Computed values

crystal & space group & case & functional & result \\
\hline
orthorhombic intermetallic W₅MnIr₆ & Immm, orthorhombic & - & r2SCAN & energy above the convex hull 49 meV/atom; cohesive energy 7.43 eV atom⁻¹; density of states at the Fermi level 0.42 per eV per atom; Sommerfeld parameter γ from the bare DOS at E_F 11.9 mJ/(mol K²); calculated density 19.98 g/cm³; formation energy per atom including spin-orbit coupling -0.272 eV atom⁻¹ \\
CoAl6Ge2 & P-62m & (10-10) surface, 5.7 Å film & PBEsol+DMFT & Sommerfeld coefficient γ 10.764 mJ/(mol K²) \\
rhombohedral intermetallic LuNi₄Ga₂Al & R-3m, rhombohedral & - & PBEsol+DMFT & Sommerfeld coefficient γ 8.904 mJ/(mol K²) \\
orthorhombic niobium platinum silicide NbPtSi(010) & Pnma, orthorhombic & 5.7 Å thick & PBEsol+DMFT & Sommerfeld coefficient γ 7.914 mJ/(mol K²) \\